compound	space group	system	experiment	theory	remark	CBM effective mass [m0]
Cd2Zn5S6Se	R3m	-	-	DFT-LDA	-	0.12
CdGeP2	Pna21	-	-	DFT (r2SCAN)	-	0.33
InAl5P2As4	Pmm2	-	-	DFT (r2SCAN)	-	0.31
Li8SeS3	Pm-3m	-	-	DFT (PBEsol)	-	0.39
Ga2AlAs3	I-4m2	+2.25% uniaxial strain along [100], other dimensions held	-	DFT (PBE)	-	0.05
OsAl2	I4/mmm	-	-	DFT (PBEsol)	doubtful: the gap is so narrow that the bands may be inverted	0.67
In6Se5S	-	two-dimensional structure	-	MS2	-	0.21
zinc-blende ZnS	F-43m	-	electron mass 0.34 m_e (zincblende, average mass at zone centre)	revPBE	-	0.18